First-principles data

Li2Cu2UTe4 in C2/m by r2SCAN+rVV10 → DOS(E_F) 0.26 per eV per atom
ThRhSn in P-62m by r2SCAN → DOS(E_F) 0.22 per eV per atom